NbRe$_3$ in P4$_2$/mmc / r2SCAN+SOC / cell volume V (Z = 2) 124.4 Å³
Cs$_2$CO$_3$ in P2$_1$/c / HSE06 / cell volume V (24 atoms) 525.1 Å³ / volume per atom 21.88 Å³
AgBF$_5$ in P4/n / r2SCAN / cell volume V 175.6 Å³ / number of formula units Z 2
NbV$_2$Si$_6$ in C222 / PBEsol / cell volume V (18 atoms) 236.6 Å³ / volume per atom 13.14 Å³
Mg$_4$ZrGeO$_8$ in I-4 / MACE-MPA-0+D3(BJ) (machine-learned potential) / cell volume V 369.0 Å³ / number of atoms in the cell 28
ordered Cd$_{0.125}$Zn$_{0.875}$ in Fm-3m / LDA / cell volume V 449.5 Å³ / number of atoms in the cell 32 / volume per atom 14.05 Å³
Hf$_4$TiN$_4$ in I4/m / r2SCAN / cell volume V (Z = 2) 223.7 Å³
tetragonal GeO$_2$ / LDA / cell volume V (Z = 2) 54.46 Å³
Ti$_2$MnFeRuCu in P4/mmm / r2SCAN / cell volume V 165.2 Å³ / number of formula units Z 2
MgCuSn$_2$H$_6$ in Amm2 / rev-vdW-DF2 / cell volume V 273.2 Å³ / number of formula units Z 2 / volume per atom 13.66 Å³
YNiF5 in C2/c / r2SCAN+rVV10 (remark: not the ground state) / cell volume V (Z = 4) 394.1 Å³
NaMnSnO$_4$ in Pnma / r2SCAN+U+rVV10 / cell volume V (Z = 4) 318.1 Å³
Mn$_5$ZnGa$_2$ in I4/mmm / PBEsol (remark: doubtful) / cell volume V 196.7 Å³ / number of formula units Z 2 / volume per atom 12.30 Å³
BaAl$_2$HfO$_6$ in R32 / MACE-MPA-0+D3(BJ) (machine-learned potential) / cell volume V (hexagonal axes, Z = 3) 330.2 Å³ / volume per atom 11.01 Å³
Sc$_3$CoRh$_2$Pt$_6$ in C2/m / MACE-MPA-0 (machine-learned potential) / cell volume V (Z = 2) 376.2 Å³
Ca$_6$V$_2$N$_6$H in R-3 / r2SCAN / cell volume V (hexagonal axes) 662.0 Å³ / number of formula units Z 3